First-principles data

r²SCAN with the gap of HSE06, with independent particles predicts that Cu2MgSnSe4 (space group I-4) has an extinction coefficient k of the film at 248 nm of 1.35 and a n (film, λ = 248 nm) of 2.67.